Calculated properties

Y2FeSn6 [Cmmm, orthorhombic], 119Sn Mössbauer effect by DFT (r2SCAN) -> site-averaged isomer shift δIS (CaSnO3 or SnO2 reference) 2.10 mm/s
Ba4Sn3O10 [I4/mmm], 119Sn Mössbauer spectrum by DFT (r2SCAN) -> site-averaged isomer shift δIS (CaSnO3 or SnO2 reference) 0.09 mm/s
Rb6Sn3Cl14 [P3, trigonal], 119Sn Mössbauer effect by r²SCAN+rVV10 -> site-averaged isomer shift δIS (CaSnO3 or SnO2 reference) 2.80 mm/s
InSn3Se6 [P21/m, monoclinic], 119Sn Mössbauer effect by r²SCAN+rVV10 -> site-averaged isomer shift δIS (CaSnO3 or SnO2 reference) 2.38 mm/s
Mg6InSn5 [Immm, orthorhombic], 119Sn Mössbauer effect by DFT (r2SCAN) -> site-averaged isomer shift δIS (CaSnO3 or SnO2 reference) 2.44 mm/s